Q: What does GFN1-xTB (tight binding) give for GeSi2N4 (space group Pm, #6)?
A: The cell volume is 165.2 Å³ and the number of formula units Z is 2.

Q: What does DFT (PBE) give for Re2TiTa (space group P2/m, #10)?
A: The cell volume is 63.21 Å³ and the number of atoms in the cell is 4.

Task: estimate the r2SCAN meta-GGA result for beta-trisilicon tetranitride.
Answer: cell volume (Z = 2) 145.6 Å³ and volume per atom 10.40 Å³

Q: What does r2SCAN meta-GGA give for SrIr4Al2Si2 (space group P4/mmm)?
A: The cell volume (9 atoms) is 141.7 Å³ and the volume per atom is 15.74 Å³.

Q: What does r2SCAN meta-GGA give for Cu3NbS4 (space group I-42m)?
A: The cell volume (Z = 2) is 298.9 Å³.

Q: What does DFT (PBEsol) give for InSc2Y3N6 (space group Cmmm, #65)?
A: The cell volume (Z = 2) is 314.0 Å³ and the volume per atom is 13.09 Å³.

Task: estimate the CAM-B3LYP result for cadmium diarsenide (CdAs2) (space group I4122, #98).
Answer: cell volume 309.3 Å³, number of formula units Z 4 and volume per atom 25.78 Å³

Q: What does r2SCAN meta-GGA give for CrPt2 (space group I4/mmm)?
A: The cell volume (Z = 2) is 87.30 Å³.

Q: What does rMS-RPBEl give for Ti4Mg2CN (space group P-3m1, #164)?
A: The cell volume (Z = 1) is 122.4 Å³.

Q: What does r2SCAN+rVV10 give for ReWMoS6 (space group Cm, #8)?
A: The cell volume (18 atoms) is 323.8 Å³.

Q: What does SevenNet-0 (machine-learned potential) give for Co4Fe (space group I4/mmm, #139)?
A: The cell volume (Z = 2) is 108.0 Å³.

Q: What does MACE-MPA-0 (machine-learned potential) give for Sc3AsS3 (space group Cm)?
A: The cell volume (Z = 2) is 406.5 Å³ and the volume per atom is 29.03 Å³.

Task: estimate the r2SCAN meta-GGA result for iron monogermanide (FeGe) (space group Immm, #71).
Answer: cell volume 347.3 Å³ and number of atoms in the cell 24

Task: estimate the PET-OMat-S (machine-learned potential) result for Mo2NbTa (space group Fm-3m, #225).
Answer: cell volume 270.4 Å³, number of formula units Z 4 and volume per atom 16.90 Å³

Q: What does r2SCAN+SOC give for Ga4PdSr (space group Cmcm, #63)?
A: The cell volume is 470.0 Å³, the number of formula units Z is 4 and the volume per atom is 19.58 Å³.

Task: estimate the MACE-MPA-0 (machine-learned potential) result for Pd2CoNiGe2 (space group P-6m2).
Answer: cell volume 80.49 Å³ and number of formula units Z 1

Q: What does r2SCAN meta-GGA give for Nb4InO5F (space group P4/mmm, #123)?
A: The cell volume (11 atoms) is 147.6 Å³.

Task: estimate the PBEsol+D3(BJ) result for SrTe2 (space group Pa-3, #205).
Answer: cell volume 451.7 Å³, number of atoms in the cell 12 and volume per atom 37.65 Å³

Q: What does HSE06 hybrid DFT give for AlMoO4 (space group C2/m)?
A: The cell volume is 233.8 Å³, the number of formula units Z is 4 and the volume per atom is 9.740 Å³.

Q: What does r2SCAN meta-GGA give for Zr4ZnSn (space group P4/mcc)?
A: The cell volume (12 atoms) is 258.6 Å³.

Task: estimate the DFT (PBEsol) result for SnGe3Si9C (space group Cm, #8).
Answer: cell volume 547.1 Å³, number of atoms in the cell 28 and volume per atom 19.54 Å³

Q: What does HSE06 hybrid DFT give for Zr4CSb2P (space group P-3m1)?
A: The cell volume is 154.4 Å³, the number of atoms in the cell is 8 and the volume per atom is 19.30 Å³.

Task: estimate the r2SCAN meta-GGA result for magnesium aluminium oxide (MgAl2O4) (space group Imma, #74).
Answer: cell volume (56 atoms) 524.7 Å³

Q: What does HSE06 hybrid DFT give for Al8P5Bi3 (space group Amm2)?
A: The cell volume is 774.7 Å³, the number of atoms in the cell is 32 and the volume per atom is 24.21 Å³.